{"compound": "OPtRb2", "space_group": "P4/mmm", "method": "HSE06", "cell volume [Å³]": 128.5, "number of formula units Z": 1}
{"compound": "CsGaHg2Se4", "space_group": "I222", "method": "r2SCAN", "unit-cell volume (Z = 2) [Å³]": 528.7, "volume per atom [Å³]": 33.04}
{"compound": "Al5BP6", "space_group": "C2/m", "method": "SevenNet-0 (machine-learned potential)", "conventional cell volume [Å³]": 368.0, "number of atoms in the cell": 24}
{"compound": "Cs2K2O11P2Tc2", "space_group": "R-3m", "method": "HSE06", "cell volume (hexagonal axes) [Å³]": 959.3, "number of formula units Z": 3}
{"compound": "Hf2MoRu3Si3", "space_group": "Amm2", "method": "PBEsol", "volume of the conventional unit cell (Z = 2) [Å³]": 265.6, "volume per atom [Å³]": 14.75}
{"compound": "Ga2Ru", "space_group": "Fddd", "method": "revPBE0", "cell volume V [Å³]": 338.3, "number of formula units Z": 8, "volume per atom [Å³]": 14.10}
{"compound": "HfPtSSe3Te2Zr", "space_group": "Cm", "method": "PET-OMat-S+D3(BJ) (machine-learned potential)", "unit cell volume (18 atoms) [Å³]": 430.6}
{"compound": "C14H19NO3", "space_group": "Cc", "method": "r²SCAN+rVV10", "conventional cell volume [Å³]": 1231, "number of atoms in the cell": 148}
{"compound": "Sb5AlP6", "space_group": "Pm", "method": "PET-OMat-S (machine-learned potential)", "cell volume (12 atoms) [Å³]": 278.2}
{"compound": "AlCMn3", "space_group": "Pm-3m", "method": "MACE-MPA-0 (machine-learned potential)", "unit cell volume (5 atoms) [Å³]": 56.47, "volume per atom [Å³]": 11.29}
{"compound": "K2CrMnAs2", "space_group": "Pccm", "method": "r2SCAN", "volume of the unit cell [Å³]": 297.6, "number of formula units Z": 2}
{"compound": "SnPb3STeSe2", "space_group": "Pmm2", "method": "SOGGA11", "cell volume V (8 atoms) [Å³]": 227.7}
{"compound": "Ti3Ga", "space_group": "Pm-3m", "method": "revTPSS", "volume of the unit cell [Å³]": 62.43, "number of atoms in the cell": 4, "volume per atom [Å³]": 15.61}
{"compound": "PdScTi", "space_group": "P-62m", "method": "PBEsol", "unit cell volume (Z = 3) [Å³]": 163.4}
{"compound": "vanadyl difluoride (VOF2)", "space_group": "Ima2", "method": "PBE", "cell volume [Å³]": 212.8, "number of formula units Z": 4, "volume per atom [Å³]": 13.30}
{"compound": "wurtzite HgS", "space_group": "P63mc", "method": "r2SCAN", "unit cell volume (4 atoms) [Å³]": 104.8}
{"compound": "zinc silicon nitride (ZnSiN2)", "space_group": "I-42d", "method": "HSE06", "conventional cell volume [Å³]": 164.0, "number of atoms in the cell": 16}
{"compound": "CoV2Se4", "space_group": "C2/m", "method": "PBEsol", "volume of the unit cell [Å³]": 225.2, "number of formula units Z": 2}
{"compound": "CaPt4Si4", "space_group": "I4/m", "method": "r2SCAN", "unit cell volume (18 atoms) [Å³]": 319.5}
{"compound": "GeInSbTe4", "space_group": "R3m", "method": "r²SCAN+rVV10", "unit-cell volume (hexagonal axes, 21 atoms) [Å³]": 636.8}
{"compound": "BiPd6Sc", "space_group": "P4/mmm", "method": "SOGGA", "unit cell volume [Å³]": 126.6, "number of formula units Z": 1, "volume per atom [Å³]": 15.83}
{"compound": "scheelite SrWO4", "space_group": "I41/a", "method": "HSE06+D3", "unit-cell volume (Z = 4) [Å³]": 343.0, "volume per atom [Å³]": 14.29}
{"compound": "RbLiMgF4", "space_group": "P4/mmm", "method": "SevenNet-0 (machine-learned potential)", "cell volume V [Å³]": 111.3, "number of atoms in the cell": 7}
{"compound": "Nb3MoO6", "space_group": "R3", "method": "r2SCAN", "unit cell volume (hexagonal axes, Z = 3) [Å³]": 338.9}